Simulation summary

O4Sc2Zn spinel
functional: DFT (r2SCAN)
unit-cell volume (Z = 8): 664.6 Å³

SrCu2GeO4 (I-42m)
functional: SevenNet-l3i5 (machine-learned potential)
unit-cell volume: 207.2 Å³
number of atoms in the cell: 16

rhombohedral perovskite AlBiO3
functional: DFT (r2SCAN)
unit-cell volume (hexagonal axes, 30 atoms): 333.9 Å³

KLaSn2O6 (P4/mmm)
functional: CHGNet 0.3.0+D3(BJ) (machine-learned potential)
unit-cell volume: 136.3 Å³
number of formula units Z: 1
volume per atom: 13.63 Å³